Simulation summary

spinel mercury chromium selenide | PBEsol | unit-cell volume 1223 Å³ | number of atoms in the cell 56
2H-barium manganese trioxide in P63/mmc | r2SCAN | unit cell volume 135.8 Å³ | number of atoms in the cell 10